silver zinc cobalt selenide AgZnCo$_4$Se$_8$ (F-43m, cubic) / r²SCAN / energy above hull: 17 meV/atom / cohesive energy: 3.48 eV/atom / states at Fermi level: 0.39 per eV per atom / unenhanced Sommerfeld coefficient: 13.0 mJ/(mol K²) / density: 6.57 g/cm³
V-Rh compound V$_7$Rh (I4/mmm, tetragonal), (100) slab, 4.2 Å film / PBEsol+DMFT / electronic heat capacity coefficient γ: 54.384 mJ/(mol K²)
La4YN5 (I4) / r²SCAN / vibrational entropy (50 K): 26 J/(mol K) / vibrational entropy (100 K): 89 J/(mol K) / vibrational entropy (200 K): 202 J/(mol K) / vibrational entropy (298 K): 286 J/(mol K) / vibrational entropy (600 K): 450 J/(mol K) / vibrational entropy (1000 K): 575 J/(mol K)
Ti-Pt-Al compound TiPt$_2$Al (P4/mmm, tetragonal) / PBEsol+DMFT / electronic heat capacity coefficient γ: 8.640 mJ/(mol K²)
ordered Sr$_{0.25}$Ca$_{0.75}$Se (Cmmm, orthorhombic) / r2SCAN+rVV10 / isochoric heat capacity (50 K): 16.2 J/(mol K) / isochoric heat capacity (100 K): 34.8 J/(mol K) / isochoric heat capacity (200 K): 45.2 J/(mol K) / isochoric heat capacity (298 K): 47.8 J/(mol K) / isochoric heat capacity (600 K): 49.4 J/(mol K) / isochoric heat capacity (1000 K): 49.6 J/(mol K)
Lu-Co-Ga compound Lu$_2$Co$_3$Ga$_9$ (Cmcm, orthorhombic) / r²SCAN / energy above hull: 0.0 meV/atom / cohesive energy: 3.89 eV/atom / states at Fermi level: 0.34 per eV per atom / unenhanced Sommerfeld coefficient: 11.1 mJ/(mol K²) / density: 9.14 g/cm³
CNRuW (I4$_1$md, tetragonal) / PBEsol+DMFT / electronic heat capacity coefficient γ: 6.140 mJ/(mol K²)
BiLa$_6$P$_2$S$_3$ (C2/m, monoclinic) / r2SCAN+rVV10 / energy above hull: 55 meV/atom / cohesive energy: 5.73 eV/atom / states at Fermi level: 0.37 per eV per atom / unenhanced Sommerfeld coefficient: 10.4 mJ/(mol K²) / density: 5.96 g/cm³ / formation energy with spin-orbit coupling: -2.044 eV/atom